First-principles data

Task: estimate the DFT-r2SCAN result for potassium pentafluorobismuthate(III) (K₂BiF₅) (Pnma, no. 62) (remark: without LO-TO splitting).
Answer: highest Γ-point phonon frequency 441 cm⁻¹

Q: What does a learned potential, on a structure that the potential relaxed and DFT didn't give for KLiInGe (P-3m1)?
A: The V_MLIP (MLIP-relaxed geometry, not DFT-relaxed) is 28.92 Å³/atom, the ΔEf with both energy and relaxation from an ML potential instead of DFT is -0.239 eV per atom and the machine-learned force field energy above the hull of competing phases (MLFF-optimised geometry, not optimised by DFT) is 42 meV/atom.

Q: What does r2SCAN+rVV10 give for the strontium calcium lanthanum telluride Sr₂Ca₃LaTe₆ (C2/m, no. 12)?
A: The DOS at the Fermi level (SOC included) is 0.25 per eV per atom.

Q: What does r2SCAN+rVV10 give for the rubidium potassium cadmium bromide Rb₃K₃CdBr₈ (R-3m, no. 166)?
A: The DOS effective mass md* of the conduction band is 0.51 m₀, the effective density of states at the conduction band edge at 300 K is 9.1e+18 cm^-3, the CB1–CB2 separation is 1.71 eV, the effective hole mass is 13 m₀, the density-of-states mass md* for holes is 14 m₀ and the effective DOS Nv (T = 300 K) is 1.3e+21 cm^-3.